Simulation summary

compound, symmetry, method, total spin magnetization with SOC [μB per formula unit]
TaCo2B3, "Pnma, no. 62", r²SCAN, 1.71